DFT results

Formula, Symmetry, Case, Theory, Remark, Result
ordered CaLaAg4Si3.5Ge0.5, Cm, middle pair, HISS, doubtful: it includes the strain energy of another functional's geometry, interaction energy of the pair (negative for attraction) -0.005 eV
Y5Si2.25Sn0.75, P63/mcm, substitutionally disordered alloy, r2SCAN meta-GGA, -, mixing energy 13.1 meV/atom; interaction parameter 0.186 eV per shared site; net spin moment 0.04 μB/atom; density 4.81 g/cm³; volume above Vegard's law 0.1 %